First-principles data

compound	symmetry	system	functional	remark	result	lab value
YAlWO6	P312, No. 149	-	r²SCAN	-	minimum optical phonon frequency ω_min at the Γ point (imaginary modes negative) 126.5 cm^-1; κl,avg (300 K) 7.006 W m-1 K-1; κL (⊥ c, 300 K) 7.409 W m-1 K-1; c-axis κ_lat at 300 K 6.200 W m-1 K-1; average lattice thermal conductivity of the isotopically pure crystal at 300 K 7.022 W m-1 K-1	-
TiSnTaSe6	P3m1, No. 156	-	optB88-vdW	-	D(E) averaged from about 0.4 eV below to about 0.4 eV above EF 0.363 states/eV per atom	-
CdThTeO6	P-31c, No. 163	-	HSE06	-	calculated lowest direct bandgap 4.70 eV; calculated E_gap with SO coupling 4.56 eV; calculated min. direct gap (incl. SOC) 4.62 eV	-
CaAl2Si3O10·2H2O	Cc	-	HSE06	-	calculated energy gap 6.78 eV	-
Zr4N5	I4/m, No. 87	-	r²SCAN	-	zirconium electric field gradient (Vzz) -6.26 ×10²¹ V/m²; asymmetry parameter η of the Zr EFG tensor 0.97; unsigned quadrupole coupling constant (QCC) of Zr 26.6 MHz; highest ν_NQR(Zr) 7.09 MHz	-
C28H28Cl2Sn2	P-1, No. 2	-	r²SCAN+rVV10	-	energy above the convex hull 174 meV atom⁻¹; atomization energy per atom 4.88 eV/atom; ρ 1.75 g/cm3; formation enthalpy with spin-orbit coupling -0.036 eV/atom	-
Rb2TiI4Br2	C2/m, No. 12	-	r²SCAN+rVV10	-	rubidium electric field gradient (Vzz) -0.64 ×10²¹ V/m²; asymmetry parameter η of the Rb EFG tensor 0.14; unsigned quadrupole coupling constant (QCC) of Rb 2.06 MHz; highest ν_NQR(Rb) 1.03 MHz; titanium electric field gradient (Vzz) -3.02 ×10²¹ V/m²; asymmetry parameter η of the Ti EFG tensor 0.21	-
FeNi	P-3m1, No. 164	-	r²SCAN	-	magnetisation μ0M 1.79 T; spin polarization of the density of states at the Fermi level -66 %	FeNi (fcc, Fm-3m): saturation magnetisation 1.6 T
copper germanium telluride	Fdd2, No. 43	-	r²SCAN+rVV10	-	mean atomic volume 26.4 Å^3/atom	-
Nb3B2(100) surface	P4/mbm, No. 127	-	r²SCAN	-	WF 3.84 eV	Nb3B2 (P4/mbm): work function 3.37 eV (298 K)
Sr6GaRu2O12	C2/m, No. 12	at 300 K	r²SCAN	metallic, and in good metals electrons carry most of the heat; the lattice part leaves out scattering by electrons, so may be too high	phononic part of the thermal conductivity 3.6 W m-1 K-1; lattice thermal conductivity κ_pure of isotopically pure material 3.7 W m-1 K-1; lattice thermal conductivity at a crystallite size of 100 nm 2.7 W m-1 K-1; thermal diffusivity α (lattice only) 1.4 mm²/s; CV per unit volume 2.52 MJ/(m³ K); heat-capacity-weighted anharmonic phonon linewidth as a percentage of frequency 3.2	-
KAgIn2S4	Pma2, No. 28	-	r²SCAN+rVV10	-	total magnetic moment per atom 0.00 μB per atom	-
cubic MnO(100)/tetragonal AgAlSe2(101) heterostructure	-	-	r²SCAN+rVV10 with HSE06 band edges	-	band offset VBM(MnO) − VBM(AgAlSe2) -0.63 eV; band offset CBM(MnO) − CBM(AgAlSe2) 0.07 eV	-
Ru2Pd3Sb5	P2_1/m, No. 11	-	r²SCAN+rVV10	-	ρ 9.74 g/cm3; formation energy with respect to competing phases 35 meV atom⁻¹; atomization energy per atom 4.40 eV/atom; DOS at the Fermi level 0.46 per eV per atom	-
Hg2GeO4	Fddd, No. 70	substitutional Cl on the O site, in equilibrium with the phases into which the crystal would decompose	r²SCAN+rVV10 with HSE06 band edges	-	formation energy in the 0 charge state with the Fermi level at the valence band maximum 2.25 eV	-
colquiriite-type LiCaNiF6	-	-	r²SCAN+U	-	electron effective mass mn* (density of states) 16 m_e; Nc at 300 K 1.7e+21 cm⁻³; ΔE to next CB (same spin) 1.42 eV; effective mass (holes) 13 m_e; mdh* 16 m_e; hole effective density of states (Nv) at 300 K 1.6e+21 cm⁻³	-
Ba4Mn3HfO12	R-3m, No. 166	-	r²SCAN+U	-	energy above the convex hull 0.0 meV atom⁻¹; ρ 6.75 g/cm3; formation enthalpy with spin-orbit coupling -2.859 eV/atom	-
K2NaSnAs2	Ibam, No. 72	-	r²SCAN+rVV10	-	free-carrier plasma energy without interband screening 2.12 eV; minimum Drude plasma frequency over polarization directions 0.88 eV; first (lowest) plasmon energy 0.87 eV; onset of interband transitions 0.98 eV; extent of the optically clear region above the plasmon energy 0.11 eV; solar absorptance of an opaque sample 68 %	-
EuPd2In7	I4/mmm, No. 139	-	r²SCAN	-	5s-projected electron count per In site in the occupied bands 1.1; occupied In 5s band center relative to the Fermi level -5.49 eV; 5p-projected electron count per In site in the occupied bands 1.9; occupied In 5p band center relative to the Fermi level -2.98 eV	-
Cu2GeTe4	I-42m, No. 121	-	r²SCAN+rVV10	-	elastic tensor component C11 45.1 GPa; elastic tensor component C12 35.3 GPa; elastic tensor component C13 34.8 GPa; elastic tensor component C33 51.7 GPa; elastic tensor component C44 12.9 GPa; elastic tensor component C66 20.1 GPa	-
Ag2BiScSe4	P2/m, No. 10	negative charge carriers (e⁻)	r²SCAN + SOC	The undoped crystal's own electrons and holes change the coefficient by 10 μV/K or more up to 10¹⁸ per cm³ at 600 K and up to 10¹⁹ at 900 K, and the second set's often at heavier doping and lower temperature too. Those values hang on the gap, and on giving electrons and holes the same relaxation time. r2SCAN usually makes a gap too narrow. HSE06 gives these bands a gap of 0.70 eV	peak τ-scaled power factor σS²/τ at 300 K under the constraint abs(S) ≥ 100 μV K⁻¹ 21 ×10¹⁰ W/(m K² s)	-
Rb2NaP	P6_3/mmc, No. 194	-	r²SCAN+rVV10	-	rms thermal displacement of Rb atoms parallel to c at 298 K 0.158 Å; rms displacement of Rb perpendicular to c at 298 K 0.168 Å; rms thermal displacement of Na atoms parallel to c at 298 K 0.187 Å; rms displacement of Na perpendicular to c at 298 K 0.156 Å; rms thermal displacement of P atoms parallel to c at 298 K 0.150 Å; rms displacement of P perpendicular to c at 298 K 0.125 Å	-
SrAgAl4	Cmcm, No. 63	-	r²SCAN	-	450 nm reflectance 68 %; 550 nm reflectance 68 %; 633 nm reflectance 69 %; 650 nm reflectance 69 %	-
LaRuGe(001) surface	P4/nmm, No. 129	outermost layer La, subsurface Ge	r²SCAN	-	WF 2.22 eV	-